Chevrel MgMo6S8 | r²SCAN | nearest neighbours (Mg–S): 2.42 Å | nearest neighbours (Mo–S): 2.42 Å
rhombohedral K2CaGeCl6 in R3, #146 | r2SCAN+rVV10 | nearest neighbours (Ge–Cl): 2.65 Å | nearest neighbours (Ca–Cl): 2.69 Å | nearest neighbours (K–Cl): 3.09 Å